Within DFT (r2SCAN), Ba5Mg4Ag4 (I4/m) is found to have a formation enthalpy of -0.17 eV/atom.
SrPd2S3 (P41212) was studied in DFT (r2SCAN), where its formation enthalpy equals -1.03 eV/atom.
ZnLiSbO4 (I-4) was studied in DFT (r2SCAN), where its density ρ equals 4.436 g/cm3, its average nearest-neighbour interatomic distance equals 1.913 Å, its a equals 4.606 Å, its c-axis length equals 9.106 Å and its average distance from the Sb site to its 4 nearest neighbors equals 1.891 Å.
Pt3Nb12Ta (Pmmm) was studied in DFT (r2SCAN) (remark: metallic, and in good metals electrons carry most of the heat), where its ratio of bulk to shear moduli (K/G) equals 2.26, its longitudinal acoustic velocity equals 5.46 km s⁻¹, its transverse wave speed c_T equals 2.88 km s⁻¹, its Debye sound velocity v_D equals 3.22 km s⁻¹, its Debye characteristic temperature equals 369 K and its minimum lattice thermal conductivity κ_min equals 0.92 W m-1 K-1.
Within RPBE, a NiCa(0001) slab (P63/mmc) (slab: large) is found to have a DFT (RPBE) adsorption energy for H* of -0.48 eV, a RPBE-calculated adsorption energy E_ads for CO of -0.40 eV and an energy of adsorption of H minus that of CO using the Hammer–Hansen–Nørskov revised PBE (RPBE) functional of -0.08 eV.
LaMnGe (P4/nmm) was studied in WC, where its magnetization M equals 0.62 μB per atom.
Within DFT (r2SCAN), the (211) surface of Mg4P6N12Se (I-43m) (ending in half a plane of N over 2 P, from the bulk band edges) is found to have a valence band maximum below the vacuum level of 7.39 eV.
Within WC, Pb2CaS3 (P-3m1) is found to have a θ_D from the mean sound velocity of 269.9 K.
Within DFT (r2SCAN), Mg6SiO8 (Fm-3m) (remark: without LO-TO splitting) is found to have an ω_max(Γ) of 664 1/cm.
BaLa2(TeO6)(O2) (P-1) was studied in DFT (r2SCAN), where its smallest oxygen–oxygen separation d_min equals 1.47 Å, its Te–O nearest-neighbor distance equals 1.91 Å, its La–O nearest-neighbor distance equals 2.37 Å and its Ba–O nearest-neighbor distance equals 2.63 Å.
Within r²SCAN+rVV10, AuRbS (Cmcm) is found to have a C11 of 52.0 GPa, a C12 of 3.3 GPa, a C13 of 3.4 GPa, a C22 of 49.7 GPa, a C23 of 24.0 GPa and a C33 of 30.4 GPa.
The (100) surface of SrSnS2 (P21/m) (8.4 Å film) was studied in hybrid DFT (HSE06), where its calculated E_g (direct) equals 2.065 eV.
Within r²SCAN shifted to the HSE06 gap, IrRbTeO6 (P312) is found to have a calculated absorption onset energy minus bandgap of 0.15 eV, an optical absorption edge at 10 μm⁻¹ (direct transitions only) of 1.81 eV, a linear absorption coefficient (direct transitions, 589 nm) of 18 per μm and a η_max of an ideal 0.5 μm thick solar cell (direct transitions only) of 20.4 %.
AlInSr2O5 (Cmc21) was studied in DFT (r2SCAN), where its ratio of bulk to shear moduli (K/G) equals 1.85, its longitudinal acoustic velocity equals 5.15 km s⁻¹, its transverse wave speed c_T equals 2.89 km s⁻¹, its Debye sound velocity v_D equals 3.21 km s⁻¹, its Debye characteristic temperature equals 399 K and its minimum lattice thermal conductivity κ_min equals 1.1 W m-1 K-1.
AlGd2Ge2 (C2/c) was studied in DFT (r2SCAN), where its unscreened plasma energy of the conduction electrons equals 3.35 eV, its smallest eigenvalue of the unscreened plasma frequency tensor equals 2.26 eV, its lowest plasmon energy ħω_pl equals 14.85 eV, its solar energy absorption of an opaque layer equals 47 %, its luminous transmittance of a 10 nm thick film equals 24 % and its width of the hyperbolic region equals 0.00 eV.
ZnBiLiF6 (P-31c) was studied in hybrid DFT (HSE06), where its calculated minimum direct band gap equals 6.44 eV, its calculated energy gap including spin-orbit interaction equals 5.12 eV and its calculated minimum vertical band gap in the presence of SOC equals 5.22 eV.
Within SCAN, L12 Pd3Y (Pm-3m) is found to have a magnetization M of 0.00 μB per atom.
Cl on S's site in 2H-SnS2 (P-3m1) (in the growth that favours it most) was studied in r²SCAN+rVV10 with HSE06 band edges (remark: further charges may be stable), where its defect formation energy at mid-gap equals -0.05 eV.
Within HSE06+SOC, an Al0.4375Ga0.5625As/In0.75Al0.25P heterostructure, (001) orientation, at the in-plane lattice constant of GaAs is found to have a conduction band lineup (In0.75Al0.25P measured from Al0.4375Ga0.5625As) of -0.187 eV, a valence band lineup (Al0.4375Ga0.5625As measured from In0.75Al0.25P) of 0.274 eV, a calculated bandgap of Al0.4375Ga0.5625As of 1.916 eV and a calculated bandgap of In0.75Al0.25P of 2.002 eV.
Mn on Ta's site in CaBi2Ta2O9 (Cmc21) was studied in r²SCAN with HSE06 band edges (remark: further charges may be stable), where its FWHM at 300 K of the luminescence from hole capture by a centre of charge -2 equals 0.70 eV.
I-WCu2S4 (I-42m) was studied in r²SCAN+rVV10 and r²SCAN, where its C11 equals 122 GPa, its C12 equals 14.4 GPa, its C13 equals 12.6 GPa, its C33 equals 27.9 GPa, its C44 equals 12.8 GPa and its C66 equals 23.4 GPa.
Within r²SCAN0, Rb2CuCl4 (Cmce) is found to have a formation enthalpy of -1.72 eV/atom.
SnZnTl2Se4 (I-42m) was studied in r²SCAN+rVV10, where its energy above hull (E_hull) equals 0.0 meV/atom, its E_coh equals 3.15 eV/atom, its density ρ equals 7.04 g/cm3 and its E_form (SOC) equals -0.531 eV/atom.
Within DFT (r2SCAN), Nb2Cu4TlKS8 (Pm) (+1% biaxial strain in the (100) plane) is found to have an a of 5.503 Å, a unit-cell parameter b of 7.502 Å, a c-axis length of 9.649 Å, a density ρ of 4.080 g/cm3, an average nearest-neighbour interatomic distance of 2.430 Å and a shortest Nb–neighbor distance in the first coordination shell of 2.283 Å.
Within PBEsol+DMFT, an AuPd4Sc(100) slab (Cmmm) (4.0 Å film) is found to have a maximum long-time d-shell magnetic moment in the paramagnetic phase of 0.009 μ_B, a max. instantaneous d moment of 0.609 μ_B and a quasiparticle mass renormalization of 1.008.
Within r²SCAN+SOC, Y2LaN3 (C2/m) (remark: The undoped crystal's own electrons and holes change the coefficient by 10 μV/K or more up to 10¹⁸ per cm³ at 600 K and up to 10¹⁹ at 900 K, and the second set's often at heavier doping and lower temperature too. Those values, of which some even have their sign reversed, hang on the gap, and on giving electrons and holes the same relaxation time. r2SCAN usually makes a gap too narrow. HSE06 gives these bands a gap of 1.04 eV) is found to have an intrinsic σ/τ at 300 K of 3.8e-05 ×10¹⁸ per Ω m s, an intrinsic σ/τ at 600 K of 0.044 ×10¹⁸ per Ω m s and an intrinsic σ/τ at 900 K of 0.60 ×10¹⁸ per Ω m s.
Within r²SCAN+rVV10, I4/mcm KInTe2(110) on P-3m1 TiS2(0001) is found to have a W_sep of 0.318 J/m^2, a minimum distance across the interface d_min of 3.06 Å and an interfacial dipole of -2.40 eV.
Within r²SCAN+rVV10, CrLiP2Se6 (C2) is found to have an unsigned quadrupole coupling constant (QCC) of Cr of 1.28 MHz, a highest nuclear quadrupole resonance frequency of chromium of 0.663 MHz, a zz component of the P electric-field-gradient tensor in its principal axis system of -0.142 ×10²¹ V/m² and a η_Q(P) of 0.93.
Within DFT (r2SCAN), Sc7C2Bi3 (Cmmm) is found to have a Bader volume averaged over Sc sites of 12.5 Å³, a Bader volume averaged over C sites of 17.8 Å³ and a Bader volume averaged over Bi sites of 40.4 Å³.
BaZn2P2O8 (P21/c) was studied in DFT (r2SCAN), where its 2p-projected electron count per O site in the occupied bands equals 5.2 and its occupied O 2p band center relative to the valence band maximum equals -2.68 eV.
skutterudite CoAs3 (Im-3) was studied in r²SCAN+SOC (remark: The undoped crystal's own electrons and holes change the coefficient by 10 μV/K or more up to 10¹⁹ per cm³ at 600 K and up to 10¹⁹ at 900 K, and the second set's often at heavier doping and lower temperature too. Those values hang on the gap, and on giving electrons and holes the same relaxation time. r2SCAN usually makes a gap too narrow. HSE06 gives these bands a gap of 0.58 eV), where its 300 K thermoelectric power (TEP) without doping equals 193 μV/K, its 600 K thermoelectric power (TEP) without doping equals 99 μV/K and its 900 K thermoelectric power (TEP) without doping equals 76 μV/K.
Within DFT (r2SCAN), Hf11Ga10 (I4/mmm) is found to have a Drude plasma energy ħΩ_p of 1.35 eV, a r.m.s. Fermi speed of 1.68 ×10⁵ m/s, a product of electrical resistivity ρ and carrier mean free path λ of 49.8 ×10⁻¹⁶ Ω m², a minimum plasma frequency of 1.21 eV, a highest plasma frequency ω_p in any direction of 1.58 eV and a resistivity × MFP along the best axis of 35.7 ×10⁻¹⁶ Ω m².